Zr3Zn2Al (Cmmm) by r2SCAN meta-GGA => V<sub>zz</sub>(Zn) -0.77 ×10²¹ V/m², (V<sub>xx</sub> − V<sub>yy</sub>)/V<sub>zz</sub> at the Zn site 0.09, abs(C<sub>Q</sub>) for Zn 2.26 MHz, highest-frequency Zn NQR line 0.676 MHz, V<sub>zz</sub>(Al) 0.97 ×10²¹ V/m², (V<sub>xx</sub> − V<sub>yy</sub>)/V<sub>zz</sub> at the Al site 0.40
hexagonal BaAu<sub>2</sub>Zn<sub>3</sub> intermetallic (P6/mmm) by r2SCAN meta-GGA => V<sub>zz</sub>(Ba) 16.8 ×10²¹ V/m², (V<sub>xx</sub> − V<sub>yy</sub>)/V<sub>zz</sub> at the Ba site 0.00, abs(C<sub>Q</sub>) for Ba 95.7 MHz, highest-frequency Ba NQR line 47.9 MHz, V<sub>zz</sub>(Zn) 5.63 ×10²¹ V/m², (V<sub>xx</sub> − V<sub>yy</sub>)/V<sub>zz</sub> at the Zn site 0.58
tetragonal Th<sub>2</sub>Au intermetallic (I4/mcm) by r2SCAN meta-GGA => V<sub>zz</sub>(Th) -39.4 ×10²¹ V/m², (V<sub>xx</sub> − V<sub>yy</sub>)/V<sub>zz</sub> at the Th site 0.46, abs(C<sub>Q</sub>) for Th 2960 MHz, highest-frequency Th NQR line 855 MHz
uranophane (CaU<sub>2</sub>Si<sub>2</sub>O<sub>10</sub>(OH)<sub>2</sub>·5H<sub>2</sub>O) (P2<sub>1</sub>) by r2SCAN meta-GGA => V<sub>zz</sub>(Ca) -0.53 ×10²¹ V/m², (V<sub>xx</sub> − V<sub>yy</sub>)/V<sub>zz</sub> at the Ca site 0.98, abs(C<sub>Q</sub>) for Ca 0.525 MHz, highest-frequency Ca NQR line 0.101 MHz
monoclinic AuSn<sub>2</sub>GeTe<sub>4</sub> (P2/m) by r²SCAN+rVV10 => V<sub>zz</sub>(Ge) -1.22 ×10²¹ V/m², (V<sub>xx</sub> − V<sub>yy</sub>)/V<sub>zz</sub> at the Ge site 0.29, abs(C<sub>Q</sub>) for Ge 5.80 MHz, highest-frequency Ge NQR line 0.960 MHz
Y4SnCSb (Cmcm) by r2SCAN meta-GGA => V<sub>zz</sub>(Sn) -6.79 ×10²¹ V/m², (V<sub>xx</sub> − V<sub>yy</sub>)/V<sub>zz</sub> at the Sn site 0.03, V<sub>zz</sub>(C) 0.84 ×10²¹ V/m², (V<sub>xx</sub> − V<sub>yy</sub>)/V<sub>zz</sub> at the C site 0.02, V<sub>zz</sub>(Sb) -8.15 ×10²¹ V/m², (V<sub>xx</sub> − V<sub>yy</sub>)/V<sub>zz</sub> at the Sb site 0.08
Ti3SbN (C2/m) by r2SCAN meta-GGA => V<sub>zz</sub>(Sb) 8.36 ×10²¹ V/m², (V<sub>xx</sub> − V<sub>yy</sub>)/V<sub>zz</sub> at the Sb site 0.64, abs(C<sub>Q</sub>) for Sb 110 MHz, highest-frequency Sb NQR line 30.8 MHz, V<sub>zz</sub>(N) -1.28 ×10²¹ V/m², (V<sub>xx</sub> − V<sub>yy</sub>)/V<sub>zz</sub> at the N site 0.25
monoclinic hafnium nickel palladium arsenide Hf<sub>3</sub>NiPd<sub>3</sub>As<sub>4</sub> (Pm) by r2SCAN meta-GGA => V<sub>zz</sub>(Ni) -0.97 ×10²¹ V/m², (V<sub>xx</sub> − V<sub>yy</sub>)/V<sub>zz</sub> at the Ni site 0.94, abs(C<sub>Q</sub>) for Ni 3.81 MHz, highest-frequency Ni NQR line 2.17 MHz
monoclinic cesium copper cobalt chloride CsCuCo<sub>2</sub>Cl<sub>6</sub> (C2/c) by r²SCAN+U+rVV10 => V<sub>zz</sub>(Cs) 0.53 ×10²¹ V/m², (V<sub>xx</sub> − V<sub>yy</sub>)/V<sub>zz</sub> at the Cs site 0.30, abs(C<sub>Q</sub>) for Cs 0.044 MHz, highest-frequency Cs NQR line 0.009 MHz, V<sub>zz</sub>(Cu) 3.58 ×10²¹ V/m², (V<sub>xx</sub> − V<sub>yy</sub>)/V<sub>zz</sub> at the Cu site 0.05
rhombohedral cesium palladium antimonide Cs<sub>6</sub>PdSb<sub>2</sub> (R-3m) by r²SCAN+rVV10 => V<sub>zz</sub>(Pd) -12.1 ×10²¹ V/m², (V<sub>xx</sub> − V<sub>yy</sub>)/V<sub>zz</sub> at the Pd site 0.00, abs(C<sub>Q</sub>) for Pd 193 MHz, highest-frequency Pd NQR line 58.0 MHz, V<sub>zz</sub>(Sb) 5.71 ×10²¹ V/m², (V<sub>xx</sub> − V<sub>yy</sub>)/V<sub>zz</sub> at the Sb site 0.00
La5AgPb3 (P63/mcm) by r2SCAN meta-GGA => V<sub>zz</sub>(Ag) -0.97 ×10²¹ V/m², (V<sub>xx</sub> − V<sub>yy</sub>)/V<sub>zz</sub> at the Ag site 0.00, V<sub>zz</sub>(Pb) 11.9 ×10²¹ V/m², (V<sub>xx</sub> − V<sub>yy</sub>)/V<sub>zz</sub> at the Pb site 0.67
Ag2HgSI2 (Cmc21) by r²SCAN+rVV10 => V<sub>zz</sub>(Ag) -4.48 ×10²¹ V/m², (V<sub>xx</sub> − V<sub>yy</sub>)/V<sub>zz</sub> at the Ag site 0.64, V<sub>zz</sub>(S) -10.0 ×10²¹ V/m², (V<sub>xx</sub> − V<sub>yy</sub>)/V<sub>zz</sub> at the S site 0.55, abs(C<sub>Q</sub>) for S 16.8 MHz, highest-frequency S NQR line 8.81 MHz